Calculated properties

Task: estimate the EAM (force field) result for Ta3Cu2Al3 (#156).
Answer: unit cell volume 140.5 Å³ and number of atoms in the cell 8

Q: What does DFT (PBEsol) give for LiLu2OsO6 (P21/c)?
A: The unit cell volume is 219.1 Å³ and the number of atoms in the cell is 20.

Task: estimate the DFT (r2SCAN) result for Sc2S (#166).
Answer: unit cell volume (hexagonal axes, Z = 3) 185.3 Å³ and volume per atom 20.59 Å³

Q: What does DFT (r2SCAN) give for Sr3Au9In2 (Immm)?
A: The unit cell volume (28 atoms) is 642.3 Å³.

Q: What does r²SCAN+SOC give for Ca2AuGa3 (#8)?
A: The unit cell volume (Z = 2) is 252.4 Å³.

Task: estimate the DFT (r2SCAN) result for Zr3Pd (#63).
Answer: unit cell volume (16 atoms) 338.9 Å³

Task: estimate the DFT (PBEsol) result for Na2MgCuF6 (#146).
Answer: unit cell volume (hexagonal axes, 60 atoms) 720.0 Å³

Q: What does DFT (r2SCAN) give for zinc-blende CdSe (F-43m)?
A: The unit cell volume is 230.7 Å³ and the number of formula units Z is 4.

Task: estimate the r²SCAN+rVV10 result for NaAg3Te4 (#62).
Answer: unit cell volume 864.3 Å³ and number of formula units Z 4

Q: What does rev-vdW-DF2 give for PtP2O2 (#166)?
A: The unit cell volume (hexagonal axes, 15 atoms) is 234.1 Å³.

Q: What does r²SCAN+D4 give for PtGeSe4 (P2/m)?
A: The unit cell volume (Z = 1) is 134.6 Å³.

Task: estimate the DFT (PBEsol) result for BiTiO3 (R-3c).
Answer: unit cell volume (hexagonal axes) 356.7 Å³ and number of atoms in the cell 30